Calculations on In₈N₂SbPAs₄ (P1, no. 1) with PBE yield a unit cell volume (16 atoms) of 426.2 Å³.
With r2SCAN, we obtain for TiCoCu₂ (Fmmm, no. 69) a unit cell volume of 190.9 Å³ and a number of atoms in the cell of 16.
Calculations on reidite (ZrSiO4) (I41/a) with BLYP yield a unit cell volume (Z = 4) of 249.3 Å³.
Calculations on ordered CaSe₀.₅S₀.₅ (P6̄m2, no. 187) with r2SCAN yield a cell volume V (4 atoms) of 99.48 Å³.
Calculations on Mg₃TiCoRh₃ (I2₁2₁2₁, no. 24) with PBEsol yield a unit cell volume (Z = 4) of 451.3 Å³ and a volume per atom of 14.10 Å³.
With PBE, we obtain for Cs₂CdHgBr₆ (P3̄m1, no. 164) a volume of the conventional unit cell of 379.0 Å³ and a number of formula units Z of 1.
With r2SCAN, we obtain for pyrochlore Sc2Si2O7 (Fd-3m) a cell volume V of 800.8 Å³ and a number of formula units Z of 8.
With r2SCAN+U, we obtain for VO(H₂PO₄)₂ (P4/ncc, no. 130) a cell volume (Z = 4) of 632.3 Å³.
With optB88-vdW, we obtain for CO₂ (carbon dioxide) (C2/c, no. 15) a volume of the unit cell (Z = 4) of 177.9 Å³.
With r2SCAN, we obtain for Ba3LaY2Cu6O14 (Fmm2) a unit cell volume (Z = 4) of 1363 Å³.
Calculations on ordered CaCd₀.₅Zn₀.₅Se₂ (Pmm2, no. 25) with PBEsol yield a volume of the conventional unit cell of 236.5 Å³ and a number of atoms in the cell of 8.
With r2SCAN, we obtain for TlBiCd₂O₆ (P2₁/c, no. 14) a unit cell volume of 269.6 Å³, a number of atoms in the cell of 20 and a volume per atom of 13.48 Å³.
Calculations on K₂ScRuO₆ (Fm3̄m, no. 225) with LDA yield a conventional cell volume (40 atoms) of 481.5 Å³ and a volume per atom of 12.04 Å³.
Calculations on SrB2O3F2 (P31m) with r2SCAN+rVV10 yield a unit cell volume of 77.58 Å³ and a number of atoms in the cell of 8.
Calculations on LiAs₃O₄Br₂ (Pc, no. 7) with r2SCAN+rVV10 yield a volume of the conventional unit cell (Z = 2) of 346.2 Å³.
With PBE, we obtain for Fe₅Co₂Ni₃ (P4/mmm, no. 123) a unit cell volume of 113.4 Å³ and a number of formula units Z of 1.
Calculations on WMoCo2 (P4/mmm) with LDA yield a unit cell volume (4 atoms) of 49.25 Å³ and a volume per atom of 12.31 Å³.
With LAK, we obtain for ZnSi₃P₂ (C2, no. 5) a unit-cell volume of 1902 Å³ and a number of atoms in the cell of 96.
With LDA, we obtain for BiSbSe₃ (R3m, no. 160) a cell volume V (hexagonal axes) of 396.1 Å³ and a number of atoms in the cell of 15.
With r2SCAN+rVV10, we obtain for Na₂(OH)₂·3H₂O (P2, no. 3) a conventional cell volume (Z = 1) of 127.5 Å³.
Calculations on Ca3La2Ag3IrF18 (Pm) with PBE0 yield a cell volume V (Z = 1) of 384.2 Å³.
Calculations on YSc₅Zn₄ (P4/mmm, no. 123) with r2SCAN yield a unit cell volume of 206.2 Å³ and a number of formula units Z of 1.
Calculations on TiSiO₄ (titanium orthosilicate) (Cmmm, no. 65) with CHGNet 0.3.0 (machine-learned potential) yield a cell volume V of 111.4 Å³, a number of formula units Z of 2 and a volume per atom of 9.281 Å³.
With r2SCAN, we obtain for KNa₆Au₄ (P6̄m2, no. 187) a unit-cell volume of 290.7 Å³ and a number of formula units Z of 1.
With PBEsol, we obtain for TiMnO₃ (R3c, no. 161) (remark: not the ground state) a cell volume (hexagonal axes) of 314.6 Å³, a number of formula units Z of 6 and a volume per atom of 10.49 Å³.
Calculations on LaCu₂Zn₂ (I4/mmm, no. 139) with PBEsol yield a cell volume (10 atoms) of 175.8 Å³ and a volume per atom of 17.58 Å³.
Calculations on Zr8CoNi3 (P422) with HSE06 yield a unit cell volume of 218.7 Å³, a number of atoms in the cell of 12 and a volume per atom of 18.23 Å³.
Calculations on InGaAlN3 (Pmm2) with PET-OMat-S (machine-learned potential) yield a cell volume V (12 atoms) of 151.9 Å³.
With r2SCAN, we obtain for RbYSSe (R3m, no. 160) a unit cell volume (hexagonal axes, Z = 3) of 348.0 Å³ and a volume per atom of 29.00 Å³.
With r2SCAN+rVV10, we obtain for BaWS4 (Pnma) a conventional cell volume (Z = 4) of 657.6 Å³.
With PET-OMAD-S (machine-learned potential), we obtain for Mg₂Zn₃S₄Se (R3m, no. 160) a cell volume (hexagonal axes) of 634.6 Å³ and a number of formula units Z of 3.
Calculations on Pb₃MgSe₂Te₂ (R3m, no. 160) with LDA yield a unit cell volume (hexagonal axes, 24 atoms) of 676.5 Å³.